DFT results

At the r2SCAN meta-GGA level, InF3 (Pnma) shows an electric field gradient V_zz at In of -0.65 ×10²¹ V/m², an electric field gradient asymmetry η at the indium nucleus of 0.10, a magnitude of the In quadrupole coupling constant of 12.2 MHz and a highest In NQR frequency of 2.03 MHz.

According to r2SCAN meta-GGA, CaPt2Ge2 (#129) has an electric field gradient V_zz at Ca of 0.75 ×10²¹ V/m², an electric field gradient asymmetry η at the calcium nucleus of 0.00, a magnitude of the Ca quadrupole coupling constant of 0.741 MHz and a highest Ca NQR frequency of 0.159 MHz.

According to r2SCAN meta-GGA, V6RhIr (#200) has an electric field gradient V_zz at V of 1.17 ×10²¹ V/m², an electric field gradient asymmetry η at the vanadium nucleus of 0.85, a magnitude of the V quadrupole coupling constant of 1.47 MHz, a highest V NQR frequency of 0.290 MHz, an electric field gradient V_zz at Rh of 0.00 ×10²¹ V/m² and an electric field gradient V_zz at Ir of 0.00 ×10²¹ V/m².

According to r2SCAN meta-GGA, MnFeAl2 (Pmm2) has an electric field gradient V_zz at Mn of 2.04 ×10²¹ V/m², an electric field gradient asymmetry η at the manganese nucleus of 0.94, a magnitude of the Mn quadrupole coupling constant of 16.3 MHz, a highest Mn NQR frequency of 4.35 MHz, an electric field gradient V_zz at Fe of -3.40 ×10²¹ V/m² and an electric field gradient asymmetry η at the iron nucleus of 0.48.

According to r2SCAN meta-GGA, Sc3Ni2PdGa3 (#189) has an electric field gradient V_zz at Ga of -5.62 ×10²¹ V/m², an electric field gradient asymmetry η at the gallium nucleus of 0.91, a magnitude of the Ga quadrupole coupling constant of 23.3 MHz and a highest Ga NQR frequency of 13.1 MHz.

At the r²SCAN+rVV10 level, C12H16N2O4S (#5) shows an electric field gradient V_zz at S of 0.38 ×10²¹ V/m², an electric field gradient asymmetry η at the sulfur nucleus of 0.26, a magnitude of the S quadrupole coupling constant of 0.642 MHz and a highest S NQR frequency of 0.325 MHz.

According to r2SCAN meta-GGA, V12Zn3Ga (#47) has an electric field gradient V_zz at Ga of 1.47 ×10²¹ V/m², an electric field gradient asymmetry η at the gallium nucleus of 0.47, a magnitude of the Ga quadrupole coupling constant of 6.09 MHz and a highest Ga NQR frequency of 3.15 MHz.

According to r2SCAN meta-GGA, Hf4AlC2P (#187) has an electric field gradient V_zz at Al of -5.23 ×10²¹ V/m², an electric field gradient asymmetry η at the aluminum nucleus of 0.00, a magnitude of the Al quadrupole coupling constant of 18.5 MHz, a highest Al NQR frequency of 5.56 MHz, an electric field gradient V_zz at C of 0.27 ×10²¹ V/m² and an electric field gradient asymmetry η at the carbon nucleus of 0.00.

At the r2SCAN meta-GGA level, Ni3Sn2 (#166) shows an electric field gradient V_zz at Ni of -2.97 ×10²¹ V/m², an electric field gradient asymmetry η at the nickel nucleus of 0.03, a magnitude of the Ni quadrupole coupling constant of 11.6 MHz and a highest Ni NQR frequency of 5.81 MHz.

At the r2SCAN meta-GGA level, La2RuAg (Amm2) shows an electric field gradient V_zz at Ru of 4.78 ×10²¹ V/m², an electric field gradient asymmetry η at the ruthenium nucleus of 0.97, a magnitude of the Ru quadrupole coupling constant of 53.1 MHz, a highest Ru NQR frequency of 14.1 MHz, an electric field gradient V_zz at Ag of 8.63 ×10²¹ V/m² and an electric field gradient asymmetry η at the silver nucleus of 0.61.

At the r2SCAN meta-GGA level, MgPd2As (#62) shows an electric field gradient V_zz at Mg of 0.96 ×10²¹ V/m², an electric field gradient asymmetry η at the magnesium nucleus of 0.47, a magnitude of the Mg quadrupole coupling constant of 4.60 MHz, a highest Mg NQR frequency of 1.33 MHz, an electric field gradient V_zz at As of 7.86 ×10²¹ V/m² and an electric field gradient asymmetry η at the arsenic nucleus of 0.98.

At the r2SCAN meta-GGA level, Pt9ZnSb2 (#123) shows an electric field gradient V_zz at Zn of 0.33 ×10²¹ V/m², an electric field gradient asymmetry η at the zinc nucleus of 0.00, a magnitude of the Zn quadrupole coupling constant of 0.976 MHz, a highest Zn NQR frequency of 0.293 MHz, an electric field gradient V_zz at Sb of 2.15 ×10²¹ V/m² and an electric field gradient asymmetry η at the antimony nucleus of 0.00.

At the r²SCAN+rVV10 level, C16H22Br6F2N2Sn (#2) shows an electric field gradient V_zz at F of 27.4 ×10²¹ V/m² and an electric field gradient asymmetry η at the fluorine nucleus of 0.19.

According to r2SCAN meta-GGA, GeSi7 (#215) has an electric field gradient V_zz at Ge of 0.00 ×10²¹ V/m².

According to r2SCAN meta-GGA, Cu8Zn2Al (C2/m) has an electric field gradient V_zz at Zn of -0.86 ×10²¹ V/m², an electric field gradient asymmetry η at the zinc nucleus of 0.08, a magnitude of the Zn quadrupole coupling constant of 2.54 MHz, a highest Zn NQR frequency of 0.761 MHz, an electric field gradient V_zz at Al of 0.28 ×10²¹ V/m² and an electric field gradient asymmetry η at the aluminum nucleus of 0.20.

According to r2SCAN meta-GGA, Y6P2TeSe3 (#12) has an electric field gradient V_zz at P of 0.41 ×10²¹ V/m², an electric field gradient asymmetry η at the phosphorus nucleus of 0.54, an electric field gradient V_zz at Te of 2.77 ×10²¹ V/m² and an electric field gradient asymmetry η at the tellurium nucleus of 0.38.

According to r²SCAN+rVV10, Cs2NaLiSe2 (#72) has an electric field gradient V_zz at Se of 1.39 ×10²¹ V/m² and an electric field gradient asymmetry η at the selenium nucleus of 0.41.

According to r2SCAN meta-GGA, CsTcF8 (#129) has an electric field gradient V_zz at Cs of 7.40 ×10²¹ V/m², an electric field gradient asymmetry η at the cesium nucleus of 0.00, a magnitude of the Cs quadrupole coupling constant of 0.614 MHz, a highest Cs NQR frequency of 0.132 MHz, an electric field gradient V_zz at Tc of 10.5 ×10²¹ V/m² and an electric field gradient asymmetry η at the technetium nucleus of 0.00.

At the r²SCAN+U level, CaFeInO4 (#63) shows an electric field gradient V_zz at In of 13.0 ×10²¹ V/m², an electric field gradient asymmetry η at the indium nucleus of 0.61, a magnitude of the In quadrupole coupling constant of 243 MHz and a highest In NQR frequency of 39.3 MHz.

At the r²SCAN+rVV10 level, C14H14Cl2CoN4 (P21) shows an electric field gradient V_zz at Co of -4.52 ×10²¹ V/m², an electric field gradient asymmetry η at the cobalt nucleus of 0.61, a magnitude of the Co quadrupole coupling constant of 45.9 MHz and a highest Co NQR frequency of 9.44 MHz.

According to r²SCAN+rVV10, Hg2As3Cl (#15) has an electric field gradient V_zz at Cl of -2.28 ×10²¹ V/m², an electric field gradient asymmetry η at the chlorine nucleus of 0.24, a magnitude of the Cl quadrupole coupling constant of 4.51 MHz and a highest Cl NQR frequency of 2.27 MHz.

At the r2SCAN meta-GGA level, Mo2NiRh6 (#12) shows an electric field gradient V_zz at Mo of -0.24 ×10²¹ V/m², an electric field gradient asymmetry η at the molybdenum nucleus of 1, a magnitude of the Mo quadrupole coupling constant of 0.126 MHz, a highest Mo NQR frequency of 0.033 MHz, an electric field gradient V_zz at Ni of 2.14 ×10²¹ V/m² and an electric field gradient asymmetry η at the nickel nucleus of 0.59.

According to r²SCAN+rVV10, K4La3ScS8 (#166) has an electric field gradient V_zz at La of 7.59 ×10²¹ V/m², an electric field gradient asymmetry η at the lanthanum nucleus of 0.36, a magnitude of the La quadrupole coupling constant of 37.8 MHz, a highest La NQR frequency of 7.99 MHz, an electric field gradient V_zz at Sc of 0.43 ×10²¹ V/m² and an electric field gradient asymmetry η at the scandium nucleus of 0.00.

According to r2SCAN meta-GGA, Sc2GaAl2 (#38) has an electric field gradient V_zz at Ga of 5.87 ×10²¹ V/m², an electric field gradient asymmetry η at the gallium nucleus of 0.38, a magnitude of the Ga quadrupole coupling constant of 24.3 MHz and a highest Ga NQR frequency of 12.4 MHz.

At the r²SCAN+U level, Lu3Ni5O12 (#230) shows an electric field gradient V_zz at Lu of 15.0 ×10²¹ V/m², an electric field gradient asymmetry η at the lutetium nucleus of 0.33, a magnitude of the Lu quadrupole coupling constant of 1268 MHz, a highest Lu NQR frequency of 269 MHz, an electric field gradient V_zz at O of 8.79 ×10²¹ V/m² and an electric field gradient asymmetry η at the oxygen nucleus of 0.63.

At the r²SCAN+rVV10 level, LiH2At (#63) shows an electric field gradient V_zz at Li of 0.037 ×10²¹ V/m², an electric field gradient asymmetry η at the lithium nucleus of 0.27, a magnitude of the Li quadrupole coupling constant of 0.036 MHz, a highest Li NQR frequency of 0.018 MHz, an electric field gradient V_zz at H of 3.23 ×10²¹ V/m² and an electric field gradient asymmetry η at the hydrogen nucleus of 0.01.

At the r2SCAN meta-GGA level, Ca3ScTa3N8 (R-3m) shows an electric field gradient V_zz at Ca of -3.16 ×10²¹ V/m², an electric field gradient asymmetry η at the calcium nucleus of 0.39, a magnitude of the Ca quadrupole coupling constant of 3.12 MHz, a highest Ca NQR frequency of 0.658 MHz, an electric field gradient V_zz at Sc of 1.33 ×10²¹ V/m² and an electric field gradient asymmetry η at the scandium nucleus of 0.00.

According to r²SCAN+rVV10, Rb3AgMg2Cl8 (P-3m1) has an electric field gradient V_zz at Ag of -2.52 ×10²¹ V/m², an electric field gradient asymmetry η at the silver nucleus of 0.00, an electric field gradient V_zz at Mg of -1.30 ×10²¹ V/m², an electric field gradient asymmetry η at the magnesium nucleus of 0.00, a magnitude of the Mg quadrupole coupling constant of 6.24 MHz and a highest Mg NQR frequency of 1.87 MHz.

At the r²SCAN+rVV10 level, CsRuBr6 (#216) shows an electric field gradient V_zz at Cs of 0.00 ×10²¹ V/m², an electric field gradient V_zz at Ru of -0.16 ×10²¹ V/m², an electric field gradient asymmetry η at the ruthenium nucleus of 0.00, a magnitude of the Ru quadrupole coupling constant of 1.78 MHz, a highest Ru NQR frequency of 0.534 MHz and an electric field gradient V_zz at Br of 41.5 ×10²¹ V/m².

According to r2SCAN meta-GGA, Ca2NiSi3 (Fmmm) has an electric field gradient V_zz at Ni of 4.08 ×10²¹ V/m², an electric field gradient asymmetry η at the nickel nucleus of 0.21, a magnitude of the Ni quadrupole coupling constant of 16.0 MHz and a highest Ni NQR frequency of 8.05 MHz.

At the r²SCAN+rVV10 level, (NH4)2SnF6 (#164) shows an electric field gradient V_zz at N of 0.43 ×10²¹ V/m², an electric field gradient asymmetry η at the nitrogen nucleus of 0.00, a magnitude of the N quadrupole coupling constant of 0.210 MHz, a highest N NQR frequency of 0.158 MHz, an electric field gradient V_zz at Sn of 1.81 ×10²¹ V/m² and an electric field gradient asymmetry η at the tin nucleus of 0.00.

At the r²SCAN+U level, BaCa2CoF8 (#10) shows an electric field gradient V_zz at Ba of -2.03 ×10²¹ V/m², an electric field gradient asymmetry η at the barium nucleus of 0.68, a magnitude of the Ba quadrupole coupling constant of 11.6 MHz, a highest Ba NQR frequency of 6.22 MHz, an electric field gradient V_zz at Ca of 1.35 ×10²¹ V/m² and an electric field gradient asymmetry η at the calcium nucleus of 0.80.